Mg$_{4}$Pd$_{5}$Sb$_{4}$ [R3m, rhombohedral] / r²SCAN / R at λ = 450 nm: 35 % / R at λ = 550 nm: 18 % / R at λ = 633 nm: 31 % / R at λ = 650 nm: 42 %
BaNi$_{2}$Sn$_{2}$ [P4/nmm, tetragonal] / r²SCAN / R at λ = 450 nm: 37 % / R at λ = 550 nm: 44 % / R at λ = 633 nm: 53 % / R at λ = 650 nm: 54 %
Sr$_{2}$Au$_{3}$Sn$_{4}$Bi [P$\bar{4}$m2, tetragonal] / r²SCAN / R at λ = 450 nm: 57 % / R at λ = 550 nm: 57 % / R at λ = 633 nm: 58 % / R at λ = 650 nm: 58 %
FeAgZn$_{2}$ [R$\bar{3}$m, rhombohedral] / r²SCAN / R at λ = 450 nm: 51 % / R at λ = 550 nm: 64 % / R at λ = 633 nm: 66 % / R at λ = 650 nm: 66 %
Fe$_{6}$CN [R$\bar{3}$, rhombohedral] / r²SCAN / R at λ = 450 nm: 51 % / R at λ = 550 nm: 55 % / R at λ = 633 nm: 55 % / R at λ = 650 nm: 55 %
ScCo$_{2}$NiB [P4/mmm, tetragonal] / r²SCAN / R at λ = 450 nm: 47 % / R at λ = 550 nm: 54 % / R at λ = 633 nm: 53 % / R at λ = 650 nm: 53 %
PdAuZnGa [F$\bar{4}$3m, cubic] / r²SCAN / R at λ = 450 nm: 44 % / R at λ = 550 nm: 39 % / R at λ = 633 nm: 76 % / R at λ = 650 nm: 82 %
HfMo3 [Immm] / r²SCAN / R at λ = 450 nm: 57 % / R at λ = 550 nm: 60 % / R at λ = 633 nm: 64 % / R at λ = 650 nm: 64 %
IrPtSb4 [P21/c] / r²SCAN / R at λ = 450 nm: 55 % / R at λ = 550 nm: 54 % / R at λ = 633 nm: 50 % / R at λ = 650 nm: 50 %
alpha-UB$_{2}$C / r²SCAN / R at λ = 450 nm: 45 % / R at λ = 550 nm: 45 % / R at λ = 633 nm: 48 % / R at λ = 650 nm: 48 %
ordered Hf$_{1.5}$Zr$_{2.5}$N [Ibam, orthorhombic] / r²SCAN / R at λ = 450 nm: 49 % / R at λ = 550 nm: 51 % / R at λ = 633 nm: 56 % / R at λ = 650 nm: 57 %
Cr3RuRh2 [P4/mmm] / r²SCAN / R at λ = 450 nm: 57 % / R at λ = 550 nm: 61 % / R at λ = 633 nm: 71 % / R at λ = 650 nm: 71 %
HfRu$_{6}$P$_{4}$ [P$\bar{6}$m2, hexagonal] / r²SCAN / R at λ = 450 nm: 55 % / R at λ = 550 nm: 51 % / R at λ = 633 nm: 53 % / R at λ = 650 nm: 53 %
BaRhGe$_{3}$ [I4mm, tetragonal] / r²SCAN / R at λ = 450 nm: 47 % / R at λ = 550 nm: 41 % / R at λ = 633 nm: 57 % / R at λ = 650 nm: 59 %
Ag$_{6}$Zn$_{6}$In [P6/mmm, hexagonal] / r²SCAN / R at λ = 450 nm: 76 % / R at λ = 550 nm: 77 % / R at λ = 633 nm: 80 % / R at λ = 650 nm: 80 %
CaAu$_{2}$Bi [Amm2, orthorhombic] / r²SCAN / R at λ = 450 nm: 59 % / R at λ = 550 nm: 70 % / R at λ = 633 nm: 65 % / R at λ = 650 nm: 63 %